Within PBEsol+D3+SOC, orthorhombic AuCd₂ intermetallic (space group No. 71) is found to have a density of states within about 0.2 eV of the Fermi level of 0.290 states/eV per atom and a mean Fermi velocity of 12.24 10⁵ m/s.